Calculated properties

GdFeInO4 [I4mm]; PET-OMat-S (machine-learned potential); unit-cell volume (Z = 2) 182.5 Å³